Computed values

compound & symmetry & method & remark & result \\
\hline
copper(II) aluminate spinel & - & r2SCAN+D3(BJ)-ATM & doubtful: the cell's symmetry or starting geometry may have kept it from a lower structure & unit cell volume (Z = 8) 522.6 Å³ \\
Y2Sc2GaN5 & C2/m & DFT-PBEsol & - & unit cell volume 244.7 Å³; number of formula units Z 2; volume per atom 12.24 Å³ \\